CoGeAs [P2₁/c]
functional: r2SCAN
E_hull: 60 meV per atom
cohesive energy per atom: 3.94 eV atom⁻¹
DOS at E_F: 0.31 per eV per atom
Sommerfeld parameter γ from the bare DOS at E_F: 2.19 mJ/(mol K²)
ρ_calc: 7.58 g cm⁻³

Ag4Zn2Al5 [C2/m]
functional: r2SCAN
E_hull: 32 meV per atom
cohesive energy per atom: 2.95 eV atom⁻¹
DOS at E_F: 0.19 per eV per atom
Sommerfeld parameter γ from the bare DOS at E_F: 5.1 mJ/(mol K²)
ρ_calc: 6.38 g cm⁻³

Zn₄Pt₂La₃ [C2/m]
functional: r2SCAN
E_hull: 18 meV per atom
cohesive energy per atom: 3.99 eV atom⁻¹
DOS at E_F: 0.64 per eV per atom
Sommerfeld parameter γ from the bare DOS at E_F: 13.68 mJ/(mol K²)
ρ_calc: 8.79 g cm⁻³
ΔE_f with SOC: -0.755 eV atom⁻¹

Ir₂CaGe₂ [I4/mmm]
functional: r2SCAN
E_hull: 0.0 meV per atom
cohesive energy per atom: 5.55 eV atom⁻¹
DOS at E_F: 0.25 per eV per atom
Sommerfeld parameter γ from the bare DOS at E_F: 2.90 mJ/(mol K²)
ρ_calc: 10.56 g cm⁻³
ΔE_f with SOC: -0.714 eV atom⁻¹

PtNi₂Mg₈ [C2/m]
functional: r2SCAN
E_hull: 71 meV per atom
cohesive energy per atom: 2.83 eV atom⁻¹
DOS at E_F: 0.38 per eV per atom
Sommerfeld parameter γ from the bare DOS at E_F: 10.0 mJ/(mol K²)
ρ_calc: 4.32 g cm⁻³
ΔE_f with SOC: -0.214 eV atom⁻¹

Ni₅TiAs [P4/mmm]
functional: r2SCAN
E_hull: 41 meV per atom
cohesive energy per atom: 4.74 eV atom⁻¹
DOS at E_F: 0.43 per eV per atom
Sommerfeld parameter γ from the bare DOS at E_F: 7.14 mJ/(mol K²)
ρ_calc: 8.08 g cm⁻³

LaMg2Ru [Pnma]
functional: r2SCAN
E_hull: 0.0 meV per atom
cohesive energy per atom: 3.63 eV atom⁻¹
DOS at E_F: 0.43 per eV per atom
Sommerfeld parameter γ from the bare DOS at E_F: 4.08 mJ/(mol K²)
ρ_calc: 5.10 g cm⁻³

Sc₆YTe₈ [Fm3̄m]
functional: r2SCAN+rVV10
E_hull: 47 meV per atom
cohesive energy per atom: 4.72 eV atom⁻¹
DOS at E_F: 0.54 per eV per atom
Sommerfeld parameter γ from the bare DOS at E_F: 19.2 mJ/(mol K²)
ρ_calc: 5.70 g cm⁻³
ΔE_f with SOC: -1.399 eV atom⁻¹